DFT results

r²SCAN+U+rVV10 gives CsFeCl4 (space group Pnma) (remark: without LO-TO splitting) a highest optical phonon frequency at Γ of 407 cm⁻¹.
r²SCAN predicts that Zn2TeS (space group Cm) (remark: without LO-TO splitting) has a highest optical phonon frequency at Γ of 305 cm⁻¹.